First-principles data

1. Ca3WO6 in P21/c: GGA-PBE net magnetic moment 0.00 μB per formula unit